Calculated properties

* TiMnAl6 (P4/mmm, #123): r2SCAN (remark: metallic, and in good metals electrons carry most of the heat) K/μ 1.13, longitudinal sound velocity 8.00 km/s, shear wave velocity 5.10 km/s, mean sound velocity v_m 5.61 km/s, θ_D 679 K, minimum lattice thermal conductivity 1.7 W/mK
* Y2Fe2Si2C (C2/m, #12): r2SCAN (remark: metallic, and in good metals electrons carry most of the heat) K/μ 1.37, longitudinal sound velocity 6.28 km/s, shear wave velocity 3.82 km/s, mean sound velocity v_m 4.22 km/s, θ_D 502 K, minimum lattice thermal conductivity 1.2 W/mK
* ScZr4Se8 (R-3m, #166): r2SCAN (remark: metallic, and in good metals electrons carry most of the heat) K/μ 1.49, longitudinal sound velocity 4.43 km/s, shear wave velocity 2.64 km/s, mean sound velocity v_m 2.92 km/s, θ_D 300 K, minimum lattice thermal conductivity 0.65 W/mK
* ZrP2S6 (P42/m, #84): r2SCAN K/μ 1.73, longitudinal sound velocity 4.16 km/s, shear wave velocity 2.37 km/s, mean sound velocity v_m 2.64 km/s, θ_D 270 K, minimum lattice thermal conductivity 0.59 W/mK